Simulation summary

trigonal BiTiSbO6 in P-31c, (10-10) slab, terminated by half a layer of Bi2O4, with TiSb beneath, from the bulk band edges by DFT (r2SCAN) -> surface electron affinity χ 3.8 eV
tetragonal Bi2ZnFeO6 (bismuth zinc iron oxide) in P4mm by r2SCAN+U -> nearest-neighbour bond length d(Fe–O) 1.86 angstrom, nearest-neighbour bond length d(Zn–O) 1.89 angstrom, nearest-neighbour bond length d(Bi–O) 2.31 angstrom
Ni2Ge in P-3m1 by hybrid DFT (HSE06) -> calculated bandgap energy 0.0 eV
orthorhombic RuRhP (ruthenium rhodium phosphide) in Pnma by DFT (r2SCAN) -> partial DOS of Ru 4d states at EF per eV and Ru atom 0.58, partial DOS of Rh 4d states at EF per eV and Rh atom 0.72, partial DOS of P 3p states at EF per eV and P atom 0.074
NaBaSeF in P4/nmm by r2SCAN+rVV10 shifted to the HSE06 gap -> direct absorption onset at α = 1 μm⁻¹ 3.88 eV, calculated onset–gap separation (E_onset − E_gap) 0.02 eV, direct absorption onset at α = 10 μm⁻¹ 4.42 eV, α_dir(589 nm) 0.00 per μm, photovoltaic efficiency limit of a 0.5 μm film from direct optical transitions 0.1 %
FeRuO4 in P21/c by r2SCAN+U and HSE06 -> highest polar longitudinal optical phonon frequency 781 cm^-1
cubic MnFeRuGe (manganese iron ruthenium germanide) in F-43m by DFT (r2SCAN) -> Mn 3d orbital occupancy per atom 5.7, manganese 3d band centre (filled states only, Fermi level at zero) -2.66 eV, Fe 3d orbital occupancy per atom 6.9, iron 3d band centre (filled states only, Fermi level at zero) -2.06 eV, Ru 4d orbital occupancy per atom 7.6, ruthenium 4d band centre (filled states only, Fermi level at zero) -2.89 eV
leningradite (PbCu3V2O8Cl2), at 300 kelvin by DFT (r2SCAN) -> lattice thermal conductivity κL of an individual 100 nm crystallite along the a axis 1.4 W/m·K, intragrain lattice thermal conductivity along b for a grain size of 100 nm 1.0 W/m·K, grain-interior phonon thermal conductivity parallel to c at 100 nm grain size 1.7 W/m·K
orthorhombic Rb2Co2O3 (rubidium cobalt oxide) in Pnma by r2SCAN+U (remark: has imaginary modes) -> largest imaginary phonon frequency -151 cm^-1, high-frequency edge of the phonon DOS 763 cm^-1, ωLO,max at Γ 763 cm^-1
zincite (ZnO), N_i center by DD-RSH-CAM (remark: further charges may be stable) -> (3+/+) transition level above the valence band 1.16 eV, (3+/+) transition level below the conduction band 2.76 eV, (+/0) donor level above the valence band 3.11 eV, (+/0) donor level below the conduction band 0.82 eV
monoclinic Sm2MnTiO6 (samarium manganese titanium oxide) in P2_1/c by HSE06, on the structure from r2SCAN+U, of the electrons alone, at long wavelengths -> birefringence Δn 0.047, refractive index n 2.171
tetragonal La-Ag-Al compound La2Ag5Al3 in P-4m2 by DFT (r2SCAN) -> DOS at EF 0.61 per eV per atom
trigonal AgLi2IrH6 (silver lithium iridium hydride) in P-3m1 by HSE06+BSE -> exciton binding energy (lowest direct state) 0.519 eV, real part of the complex refractive index at 589 nm with excitonic effects 2.187
cubic V-W-Mo-Cr compound VWMoCr in F-43m by DFT (r2SCAN) -> absolute value of the spin moment μS at the V site (SOC included) 0.85 Bohr magnetons, absolute value of the spin moment μS at the W site (SOC included) 0.29 Bohr magnetons, absolute value of the spin moment μS at the Mo site (SOC included) 0.30 Bohr magnetons, absolute value of the spin moment μS at the Cr site (SOC included) 1.35 Bohr magnetons, net spin moment μS from a spin-orbit calculation 0.43 μB per formula unit
4H-SiC in P6_3mc, K_Si center, 2a (0, 0, 0) by r2SCAN with HSE06 band edges -> emission FWHM at 300 K for electron capture in charge state +1 0.33 eV
monoclinic KGeWO5 in C2/c by r2SCAN+U -> absolute value of eQV_zz/h at the germanium nucleus 8.25 MHz, highest ν_NQR(Ge) 1.32 MHz, Vzz(W) -20.0 ×10²¹ V/m², (Vxx − Vyy)/Vzz at the W site 0.91
InAlO3 in P63/mmc, (10-10) surface, ending in AlO2 over In2O2 by DFT (r2SCAN) -> surface formation energy 1.2 J/m²
cubic BAs in F-43m, V_B-Si_B complex by DFT (r2SCAN) -> (+/0) donor level above the valence band 0.00 eV, (0/-) acceptor level above the valence band 0.58 eV, (-/2-) double acceptor level above the valence band 0.91 eV
HfTi2Bi in P4/mmm by DFT (r2SCAN) (remark: The state that began with all its spins parallel has moments of quite other sizes, and lies 64 meV per spin above this order in r2SCAN, which is far less than in the model. So its spins don't follow the model, and none of these values can be relied on) -> θCW -835 K
tetragonal La2Ti3O9 (lanthanum titanium oxide) in I4/mcm by DFT (r2SCAN) -> shear modulus G 77 GPa, elastic modulus (E) 205 GPa
tetragonal Sr-Mg-Pt compound SrMg9Pt2 in I4_1/amd by DFT (r2SCAN) -> partial DOS of Sr 4d states at EF per eV and Sr atom 1.22, partial DOS of Pt 5d states at EF per eV and Pt atom 0.24
orthorhombic MgHg2Te3 (magnesium mercury telluride) in Imm2, under 4 GPa pressure by DFT-PBEsol -> calculated direct band gap 0.435 eV
monoclinic BaNiPuO6 (barium nickel plutonium oxide) in C2/c by r2SCAN+U -> ΔE_hull 136 meV per atom, ρ_calc 6.40 g/cm3
Ba(SH)2 in Pnma by DFT (r2SCAN) -> nearest-neighbour bond length d(H–S) 1.34 angstrom, nearest-neighbour bond length d(Ba–S) 3.19 angstrom
monoclinic K2In2Sb2O in C2/m by r2SCAN+rVV10 -> ΔE_hull 52 meV per atom, atomisation energy per atom 3.06 eV per atom, ρ_calc 4.70 g/cm3, ΔHf (incl. SOC) -0.837 eV per atom
orthorhombic AgZnSb (silver zinc antimonide) in Aem2 by DFT (r2SCAN) -> shear modulus G 20.7 GPa, elastic modulus (E) 55.6 GPa, transverse contraction ratio 0.34, ρ_calc 7.05 g/cm3, bulk modulus 55.5 GPa, universal anisotropy factor AU 4.5
tetragonal Rh2GaB2 (rhodium gallium boride) in I4/mmm by DFT (r2SCAN) -> E_f -0.4 eV per atom
YZrZn2 in P4/mmm by DFT (LDA) -> DOS near EF (about ±0.2 eV) 0.885 states/eV per atom, mean Fermi speed 2.232 10⁵ m/s
orthorhombic TlPbPSe4 in Pna2_1 by r2SCAN+rVV10 -> E_f -0.4 eV per atom
monoclinic Y2NiCoO6 (yttrium nickel cobalt oxide) in P2_1/c by r2SCAN+U -> energy separation between the spin-up and spin-down valence band maxima 0.48 eV, absolute difference between majority- and minority-spin CBM energies 0.53 eV
monoclinic Ca2MgFeSi4O12 in C2 by r2SCAN+U -> electron effective mass 10.00 m_0
triclinic Cr3V(PO4)6 in P1 by r2SCAN+U -> bulk modulus 63 GPa